{"compound": "NbW3CN3", "space_group": "P-6m2", "method": "DFT-PBEsol", "volume of the unit cell (Z = 1) [Å³]": 81.85, "volume per atom [Å³]": 10.23}